First-principles data

Formula & Space group & Functional & Absorption cross section per unit volume of a small sphere in water from 400 to 700 nm [μm²/μm³] & Absorption cross section per unit volume of a small sphere in water from 700 to 1350 nm [μm²/μm³] \\
\hline
NbRhGa & P-6m2 & r²SCAN & 11 & 3.5 \\
YFePd$_{6}$ & P4/mmm & r²SCAN & 11 & 4.8 \\
CuAu$_{2}$Ga$_{2}$ & Cmc2$_{1}$ & r²SCAN & 13 & 3.1 \\
ZrCuZn$_{11}$ & C2/m & r²SCAN & 10 & 4.7 \\
Ge$_{2}$SbO$_{6}$ & C2/c & r²SCAN & 1.4 & 5.5 \\
MgTiPd$_{2}$Ga$_{2}$ & P-3m1 & r²SCAN & 15 & 7.0 \\
ScNiAl$_{4}$ & Pmma & r²SCAN & 11 & 3.1 \\
RhCuZn$_{4}$ & Cmcm & r²SCAN & 19 & 4.3 \\
VAs & P-6m2 & r²SCAN & 15 & 4.6 \\
YNiGa$_{6}$ & P4/mmm & r²SCAN & 11 & 4.4 \\
Ag$_{5}$Sn & C2 & r²SCAN & 18 & 2.4 \\
La$_{2}$Au$_{3}$Si & Fmmm & r²SCAN & 26 & 6.1 \\
Y$_{3}$Ni$_{5}$Si & Imma & r²SCAN & 18 & 5.5 \\
Sr$_{2}$In$_{7}$Sn & P-4m2 & r²SCAN & 11 & 4.4 \\
La$_{2}$FeZnN & P4/mmm & r²SCAN & 23 & 6.0 \\
Hf$_{3}$SiC & Cmcm & r²SCAN & 14 & 7.2 \\
CoNiB2 & Amm2 & r²SCAN & 15 & 5.1 \\
Gd$_{2}$Zn$_{17}$ & R-3m & r²SCAN & 9.8 & 4.1 \\
Cu3Au8Al2 & Cmmm & r²SCAN & 24 & 1.2 \\
Ta4Ru5Ga & P4/mmm & r²SCAN & 7.9 & 5.2 \\
Zr$_{2}$Cu$_{4}$GaAl & P-3m1 & r²SCAN & 12 & 4.8 \\
WCoP & P-62m & r²SCAN & 11 & 3.6 \\
Sc$_{4}$Ru$_{2}$CuIn & R-3m & r²SCAN & 16 & 8.4 \\
LaIr$_{2}$B$_{2}$C & I4/mmm & r²SCAN & 15 & 7.1 \\